Simulation summary

r2SCAN+rVV10 gives amorphous Si-B-P-O (cation ratio Si:B:P = 55:24:21) (remark: a learned potential made the glass; the cells have voids) a vibrational entropy at 300 K of 1.71 k_B per atom and an energy of zero-point motion of 111 meV atom⁻¹.
r2SCAN+rVV10 gives amorphous La/Ba-doped HfO₂ (18 cation % La and 5 cation % Ba) (remark: a learned potential made the glass) a vibrational entropy at 300 K of 2.65 k_B per atom and an energy of zero-point motion of 63.2 meV atom⁻¹.
r2SCAN+rVV10 gives amorphous Si-Y-Ge-O (cation ratio Si:Y:Ge = 74:15:11) (remark: a learned potential made the glass) a vibrational entropy at 300 K of 1.90 k_B per atom and an energy of zero-point motion of 95.9 meV atom⁻¹.
r2SCAN+rVV10 predicts that amorphous In-Si-Sn-O (cation ratio In:Si:Sn = 75:19:6) (remark: a learned potential made the glass) has a vibrational entropy at 300 K of 2.47 k_B per atom and an energy of zero-point motion of 70.0 meV atom⁻¹.